DFT results

Task: estimate the r²SCAN+rVV10 result for CaC$_2$O$_4$·3H$_2$O (space group P-1, triclinic).
Answer: exfoliation energy without relaxing the layer 66.3 meV/Å², layer spacing in the crystal 6.50 Å and shortest contact between layers 1.67 Å